Computed values

Task: estimate the DFT-r2SCAN result for Y2In2AlN5 [R-3m] (+3% shear strain between [0001] and [11-20]).
Answer: strain energy per atom 3.232 meV atom⁻¹ and τ_shear 2.751 GPa

Q: What does DFT-r2SCAN give for monoclinic Pb2Sn2Se2TeS [Cm, #8] (uniaxial strain ∥ [010]: -1.6%) (remark: doubtful: the cells may differ in a second way, such as a distortion that only some of them made, so their differences needn't come from the stated change)?
A: The strain energy per atom is 1.961 meV atom⁻¹ and the longitudinal stress in uniaxial tension (+) or compression (−) is -0.981 GPa.

Q: What does PET-OMat-S (machine-learned potential) give for tetragonal Be2SnSiAs4 [I-4, #82] (ε_biax = -0.8% in the (110) plane)?
A: The strain energy per atom is 1.251 meV atom⁻¹ and the mean in-plane stress (negative in compression) is -1.217 GPa.

Task: estimate the PET-OMat-S (machine-learned potential) result for rhombohedral CdZn4S2Se3 [R3m, #160] ((0001) plane strained biaxially by +2.4%, remaining dimensions unchanged).
Answer: strain energy per atom 10.69 meV atom⁻¹ and mean in-plane stress (negative in compression) 2.893 GPa

Q: What does r2SCAN+D3(BJ) give for hexagonal SnSSe [P63mc, #186] (ε_biax = +2% in the (0001) plane)?
A: The strain energy per atom is 8.424 meV atom⁻¹ and the mean in-plane stress (negative in compression) is 2.688 GPa.

Task: estimate the r2SCAN+rVV10 result for h-BN [P63/mmc] (-0.5% uniaxial strain along [11-20]).
Answer: strain energy per atom 0.654 meV atom⁻¹ and longitudinal stress in uniaxial tension (+) or compression (−) -4.490 GPa

Task: estimate the PET-MAD-S 1.6 (machine-learned potential) result for Pb2Cd2S3Te [Cm] (+1.6% uniaxial strain along [010], other dimensions held).
Answer: strain energy per atom 1.952 meV atom⁻¹ and longitudinal stress in uniaxial tension (+) or compression (−) 1.503 GPa

Task: estimate the PBEsol+U result for MgZnSe2 [P-4m2] (+2.25% shear strain between [100] and [001]).
Answer: strain energy per atom 1.004 meV atom⁻¹ and τ_shear 0.588 GPa

Q: What does DFT-PBEsol give for BaCu2S2 [I41/amd] (-3% biaxial strain in the (001) plane, other dimensions held)?
A: The strain energy per atom is 12.78 meV atom⁻¹ and the mean in-plane stress (negative in compression) is -3.072 GPa.

Q: What does PET-OMat-S (machine-learned potential) give for cubic Y6AlGaN2 [Fm-3m, #225] (+4.5% shear deformation between [110] and [001])?
A: The strain energy per atom is 8.682 meV atom⁻¹ and the τ_shear is 2.861 GPa.